kesterite-type SnZnCu2S4, uniaxial strain ∥ [001]: +2%; PBEsol; lowest optical phonon frequency at Γ (imaginary shown as negative): 78.37 cm^-1